Simulation summary

Mg2PdAu6 in C2/m | DFT (PBEsol) | cell volume V (18 atoms): 299.4 Å³
Dy3SnC in Pm-3m | DFT (r2SCAN) | cell volume V: 115.5 Å³ | number of formula units Z: 1
BaSr2CaTe4 in Cmmm | SevenNet-0 (machine-learned potential) | cell volume V: 613.0 Å³ | number of atoms in the cell: 16 | volume per atom: 38.31 Å³
HfV3Si4 in Pm | PET-OMat-S (machine-learned potential) | cell volume V: 113.8 Å³ | number of atoms in the cell: 8
La6CuSe5 in C2/m | DFT (PBEsol) | cell volume V (24 atoms): 652.9 Å³ | volume per atom: 27.20 Å³
In2SnO5 in Pnma | DFT (r2SCAN) | cell volume V: 402.6 Å³ | number of formula units Z: 4
InSbSe3 in R3m | PBEsol+D3 | cell volume V (hexagonal axes): 377.1 Å³ | number of formula units Z: 3
delta-AuSn | PET-MAD-S 1.6 (machine-learned potential) | cell volume V: 91.83 Å³ | number of atoms in the cell: 4
Ba3MgZn5Sb6 in P31m | DFT (PBEsol) | cell volume V (Z = 1): 430.3 Å³
GeSiO4 in Cmmm | rigid-ion Morse (force field) | cell volume V: 106.4 Å³ | number of atoms in the cell: 12
Mn3Ga2Al in Cmmm | DFT (PBEsol) | cell volume V: 152.8 Å³ | number of atoms in the cell: 12 | volume per atom: 12.74 Å³
InSb3Te6 in P21/m | HSE06+D3 | cell volume V (Z = 2): 629.0 Å³
Ta3VB4 in Cm | DFT (PBEsol) | cell volume V: 170.0 Å³ | number of formula units Z: 2
Tb7MnBr12 in R-3 | r2SCAN+rVV10 | cell volume V (hexagonal axes): 1844 Å³ | number of atoms in the cell: 60
Ba2Cu2HfS5 in C2/m | DFT (r2SCAN) | cell volume V: 444.5 Å³ | number of atoms in the cell: 20
ZnHgSTe in Pmm2 | Hartree-Fock+SOC | cell volume V: 233.4 Å³ | number of formula units Z: 2 | volume per atom: 29.17 Å³
LiYCuIn in F-43m | DFT (r2SCAN) | cell volume V (16 atoms): 294.4 Å³
Sr(N3)2 in Fddd | r2SCAN+rVV10 | cell volume V (56 atoms): 815.4 Å³
alpha-NiS | DFT (PBEsol) | cell volume V (4 atoms): 51.01 Å³
Zn2Hg2STe3 in Cm | DFT (PBEsol) | cell volume V (16 atoms): 463.0 Å³
Ga4AlN2As3 in R3m | DFT (PBEsol) | cell volume V (hexagonal axes, 30 atoms): 529.4 Å³ | volume per atom: 17.65 Å³
Lu2Si4CN6 in P21/c | DFT (r2SCAN) | cell volume V (Z = 4): 593.3 Å³
W2HfSnS8 in C2/m | PET-MAD-S 1.6 (machine-learned potential) | cell volume V (24 atoms): 517.5 Å³ | volume per atom: 21.56 Å³
Y2Mo4O15 in P21/c | B3LYP | cell volume V (Z = 2): 709.4 Å³